Calculated properties

Calculations on CaSr7 (Fm-3m, no. 225) with MACE-MPA-0 (machine-learned potential) yield a conventional cell volume of 1709 Å³ and a number of formula units Z of 4.